At the PBEsol + SOC level, Sr7Bi3O2 (I4/mmm) shows an electron phonon coupling lambda of 0.28, a three lowest branches share of lambda of 18 %, a superconducting temperature of 0.00 K, a superconducting temperature anisotropic of 0.00 K, a Sommerfeld coefficient with phonon enhancement of 14 mJ/(K² mol of formula units) and a states of both spins at Fermi level of 0.37 per eV per atom.

According to DFT (r2SCAN), Y5Ge3 (P6_3/mcm) has an electron phonon coupling lambda of 0.28, a three lowest branches share of lambda of 19 %, a superconducting temperature of 0.00 K, a superconducting temperature anisotropic of 0.00 K, a Sommerfeld coefficient with phonon enhancement of 12 mJ/(K² mol of formula units) and a states of both spins at Fermi level of 0.51 per eV per atom.

At the DFT (r2SCAN) level, antiperovskite La3InN (Pm-3m) shows an electron phonon coupling lambda of 0.33, a three lowest branches share of lambda of 15 %, a superconducting temperature of 0.00 K, a superconducting temperature anisotropic of 0.00 K, a Sommerfeld coefficient with phonon enhancement of 6.9 mJ/(K² mol of formula units) and a states of both spins at Fermi level of 0.44 per eV per atom.

According to DFT (r2SCAN), ScZrBi (P4/nmm) has an electron phonon coupling lambda of 0.46, a three lowest branches share of lambda of 35 %, a superconducting temperature of 0.51 K, a superconducting temperature anisotropic of 0.56 K, a superconducting temperature by McMillan's formula of 0.64 K and a superconducting temperature by Allen and Dynes formula of 0.65 K.

According to DFT (r2SCAN), NbNiAs (Pnma) has an electron phonon coupling lambda of 0.11, a three lowest branches share of lambda of 19 %, a superconducting temperature of 0.00 K, a superconducting temperature anisotropic of 0.00 K, a Sommerfeld coefficient with phonon enhancement of 0.97 mJ/(K² mol of formula units) and a states of both spins at Fermi level of 0.12 per eV per atom.

According to DFT (PBEsol), Mg3Co2Ga7 (C2/c) has an electron phonon coupling lambda of 0.35, a three lowest branches share of lambda of 9 %, a superconducting temperature of 0.00 K, a superconducting temperature anisotropic of 0.11 K, a Sommerfeld coefficient with phonon enhancement of 14 mJ/(K² mol of formula units) and a states of both spins at Fermi level of 0.38 per eV per atom.

According to DFT (r2SCAN), Mg2PtAg (Fm-3m) has an electron phonon coupling lambda of 0.25, a three lowest branches share of lambda of 52 %, a superconducting temperature of 0.00 K, a superconducting temperature anisotropic of 0.00 K, a Sommerfeld coefficient with phonon enhancement of 3.5 mJ/(K² mol of formula units) and a states of both spins at Fermi level of 0.30 per eV per atom.

According to DFT (r2SCAN), Cu3AsSe4 (P-43m) has an electron phonon coupling lambda of 0.32, a three lowest branches share of lambda of 22 %, a superconducting temperature of 0.00 K, a superconducting temperature anisotropic of 0.00 K, a Sommerfeld coefficient with phonon enhancement of 7.8 mJ/(K² mol of formula units) and a states of both spins at Fermi level of 0.31 per eV per atom.